Simulation summary

| Crystal | Symmetry | System | Theory | Remark | Result |
|---|---|---|---|---|---|
| NbZr4Te4 | I4/m, No. 87 | - | r2SCAN | - | elastic constant C11 91.1 GPa; elastic constant C12 80.1 GPa; elastic constant C13 38.6 GPa; elastic constant C33 123 GPa; elastic constant C44 47.7 GPa; elastic constant C66 35.4 GPa |
| Nb7TaLi8O24 | R3, No. 146 | Li_Ta | HSE06 | - | trap level E_t − E_v (+1/0) 1.67 eV; donor ionization energy (+1/0) 3.45 eV; acceptor ionization energy (0/−1) 1.88 eV; trap depth E_c − E_t (0/−1) 3.25 eV |
| AlZnAsS | R3m, No. 160 | As_S | DD-RSH-CAM | further charges may be stable | acceptor ionization energy (0/−1) 0.33 eV; trap depth E_c − E_t (0/−1) 2.31 eV |
| MnFeGa2 | P4/mmm | (110) surface | r2SCAN+rVV10 | - | work function φ 4.14 eV |